DFT results

Within PBEsol+DMFT, rhombohedral LaCuO₃ is found to have a γel of 3.690 mJ/(mol K²).
Within r2SCAN, intermetallic Sc₄PdPt₂Au (space group R3̄m, rhombohedral) is found to have an E_above_hull of 8 meV atom⁻¹, a cohesion energy of 5.48 eV atom⁻¹, a density of states at the Fermi level of 0.55 per eV per atom, a Sommerfeld parameter γ from the bare DOS at EF of 10.24 mJ/(mol K²), a crystal density of 9.98 g/cc and a formation energy with SOC of -1.097 eV atom⁻¹.
Within PBEsol+DMFT, the iron boride FeB (space group Cmcm, orthorhombic) (+4.5% shear strain between [100] and [001]) is found to have a γel of 28.16 mJ/(mol K²). Experiment gives unstrained FeB (Pnma) a Sommerfeld coefficient of 10.33 mJ/(mol K²).
Within PBEsol+DMFT, A15 V₃Au (-1% uniaxial strain along [110]) is found to have a γel of 38.028 mJ/(mol K²).
BaRu2B2 (space group I4/mmm) was studied in r2SCAN, where its E_above_hull equals 0.0 meV atom⁻¹, its cohesion energy equals 5.77 eV atom⁻¹, its density of states at the Fermi level equals 0.48 per eV per atom, its Sommerfeld parameter γ from the bare DOS at EF equals 5.65 mJ/(mol K²) and its crystal density equals 6.63 g/cc.
Within r2SCAN, PdSn is found to have a reaction volume change ΔV/V0 (elements → compound) of -8.48 %, a heat of formation of -111.0 kJ/mol, an energy above competing phases of -14.6 kJ/mol, a Young modulus of 109 GPa, an incompressibility of 110 GPa and a shear modulus of 41 GPa.
LiFePO₄ (space group Pnma, orthorhombic) was studied in r²SCAN+U, where its Cv (T = 50 K) equals 12.6 J/(mol K), its Cv (T = 100 K) equals 46.9 J/(mol K), its Cv (T = 200 K) equals 93.1 J/(mol K), its Cv (T = 298 K) equals 119.7 J/(mol K), its Cv (T = 600 K) equals 154.0 J/(mol K) and its Cv (T = 1000 K) equals 165.9 J/(mol K).
intermetallic Y₂Au₅Zn₅ (space group Pmmm, orthorhombic) was studied in r2SCAN, where its E_above_hull equals 24 meV atom⁻¹, its cohesion energy equals 3.26 eV atom⁻¹, its density of states at the Fermi level equals 0.44 per eV per atom, its Sommerfeld parameter γ from the bare DOS at EF equals 12.4 mJ/(mol K²), its crystal density equals 11.3 g/cc and its formation energy with SOC equals -0.554 eV atom⁻¹.
Within r2SCAN, the iron rhodium arsenide FeRhAs₄ (space group P2/m, monoclinic) is found to have an E_above_hull of 31 meV atom⁻¹, a cohesion energy of 3.93 eV atom⁻¹, a density of states at the Fermi level of 0.28 per eV per atom, a Sommerfeld parameter γ from the bare DOS at EF of 3.90 mJ/(mol K²) and a crystal density of 7.77 g/cc.
Within r²SCAN+rVV10, AsTeCl (space group P3m1) is found to have a phonon entropy Sph(50 K) of 18.3 J/(mol K), a phonon entropy Sph(100 K) of 49.8 J/(mol K), a phonon entropy Sph(200 K) of 94.2 J/(mol K), a phonon entropy Sph(298 K) of 122.4 J/(mol K), a phonon entropy Sph(600 K) of 174.0 J/(mol K) and a phonon entropy Sph(1000 K) of 211.8 J/(mol K).
Within r2SCAN, the potassium sodium vanadium oxide KNaV₂O₆ (space group C2/c, monoclinic) is found to have a phonon entropy Sph(50 K) of 21 J/(mol K), a phonon entropy Sph(100 K) of 68 J/(mol K), a phonon entropy Sph(200 K) of 157 J/(mol K), a phonon entropy Sph(298 K) of 227 J/(mol K), a phonon entropy Sph(600 K) of 373 J/(mol K) and a phonon entropy Sph(1000 K) of 493 J/(mol K).
Within PBEsol+DMFT, intermetallic Sc₄RhCu₂Pb (space group R3̄m, rhombohedral) (on the lattice of Sc4RhCu2Ga) is found to have a γel of 16.184 mJ/(mol K²).
Within r2SCAN, intermetallic Sr₂AgIn₄Al₃ (space group P4̄m2, tetragonal) is found to have an E_above_hull of 53 meV atom⁻¹, a cohesion energy of 3.01 eV atom⁻¹, a density of states at the Fermi level of 0.28 per eV per atom, a Sommerfeld parameter γ from the bare DOS at EF of 6.6 mJ/(mol K²) and a crystal density of 5.43 g/cc.
Sc4GePTe2 (space group P2/m) was studied in r2SCAN, where its E_above_hull equals 25 meV atom⁻¹, its cohesion energy equals 4.87 eV atom⁻¹, its density of states at the Fermi level equals 0.33 per eV per atom, its Sommerfeld parameter γ from the bare DOS at EF equals 6.24 mJ/(mol K²), its crystal density equals 4.94 g/cc and its formation energy with SOC equals -1.381 eV atom⁻¹.
Within r2SCAN, MgPt5Ag2 (space group I4/mmm) is found to have an E_above_hull of 50 meV atom⁻¹, a cohesion energy of 4.79 eV atom⁻¹, a density of states at the Fermi level of 0.84 per eV per atom, a Sommerfeld parameter γ from the bare DOS at EF of 15.84 mJ/(mol K²), a crystal density of 16.09 g/cc and a formation energy with SOC of -0.279 eV atom⁻¹.
Within PBEsol+DMFT, a (110) thin film of molybdenum manganese arsenide MoMnAs (about 8 Å thick (on the ordered crystal's own axes), with Fe for the outermost Mn) is found to have a γel of 4.650 mJ/(mol K²).
Within r2SCAN, HgGa₄P₄Se (space group R3m, rhombohedral) is found to have a phonon entropy Sph(50 K) of 45 J/(mol K), a phonon entropy Sph(100 K) of 110 J/(mol K), a phonon entropy Sph(200 K) of 224 J/(mol K), a phonon entropy Sph(298 K) of 308 J/(mol K), a phonon entropy Sph(600 K) of 472 J/(mol K) and a phonon entropy Sph(1000 K) of 597 J/(mol K).
Within PET-OMat, harmonic, on a structure that the potential relaxed and DFT didn't, the gadolinium magnesium oxide Gd₂MgO₄ (space group P3̄m1, trigonal) is found to have an upper edge divided by lower edge of the lowest-frequency gap in the phonon spectrum computed with a machine-learning force field (1 without a gap) of 1, a ZPE (MLIP) of 55.1 meV atom⁻¹ and a MLIP vibrational entropy S_vib at 298 K of 164.5 J/(mol K).
CrRh2 (space group P63/mmc) (+2% biaxial strain in the (11-20) plane) was studied in PBEsol+DMFT, where its γel equals 7.701 mJ/(mol K²).
Within r2SCAN, ZrTi5C3 (space group C2/m) is found to have an E_above_hull of 71 meV atom⁻¹, a cohesion energy of 6.45 eV atom⁻¹, a density of states at the Fermi level of 0.60 per eV per atom, a Sommerfeld parameter γ from the bare DOS at EF of 12.78 mJ/(mol K²) and a crystal density of 4.88 g/cc.
Within r²SCAN+U+rVV10, the copper cobalt bromide Cu₂CoBr₅ (space group Cm, monoclinic) is found to have an E_above_hull of 105 meV atom⁻¹, a density of states at the Fermi level of 0.37 per eV per atom, a Sommerfeld parameter γ from the bare DOS at EF of 6.96 mJ/(mol K²) and a crystal density of 4.23 g/cc.
Within PET-MAD, harmonic, on a structure that the potential relaxed and DFT didn't, the strontium niobium arsenide Sr₃Nb₂As₄ (space group Pmn2₁, orthorhombic) is found to have an upper edge divided by lower edge of the lowest-frequency gap in the phonon spectrum computed with a machine-learning force field (1 without a gap) of 1.03, a ZPE (MLIP) of 26.0 meV atom⁻¹ and a MLIP vibrational entropy S_vib at 298 K of 343.8 J/(mol K).
Within r²SCAN, harmonic, MgAl₂GeN₄ (space group Pmn2₁, orthorhombic) is found to have a ratio of the frequencies just above and just below the lowest phonon gap in r2SCAN (1 for a gapless spectrum) of 1.01, a zero-point energy (r2SCAN) of 90.9 meV atom⁻¹ and a vibrational entropy S_vib at 298 K (r2SCAN) of 95.2 J/(mol K).
the manganese silicide MnSi₂ (space group Fm3̄m, cubic) was studied in PBEsol+DMFT, where its γel equals 35.16 mJ/(mol K²).